First-principles data

compound	space group	functional	result
Pd₁₂Au₆In	R3̄	r2SCAN	states at Fermi level with spin-orbit coupling 0.78 per eV per atom
GdFeSb₃	Pbcm	r2SCAN	states at Fermi level with spin-orbit coupling 0.38 per eV per atom
Y₂PdPt₄Si₃	P4̄m2	r2SCAN	states at Fermi level with spin-orbit coupling 0.54 per eV per atom
Ba₃Pt₄Al₄	Cmcm	r2SCAN	states at Fermi level with spin-orbit coupling 0.47 per eV per atom
W₂MnB₂	P4/mbm	r2SCAN	states at Fermi level with spin-orbit coupling 0.34 per eV per atom; cohesive energy with spin-orbit coupling 6.58 eV/atom
Y₂PtIn	P4/mmm	r2SCAN	states at Fermi level with spin-orbit coupling 0.53 per eV per atom
Sr₃Au₉Ge₂	Pnnm	r2SCAN	states at Fermi level with spin-orbit coupling 0.37 per eV per atom
TiCuAuIn	F4̄3m	r2SCAN	states at Fermi level with spin-orbit coupling 0.43 per eV per atom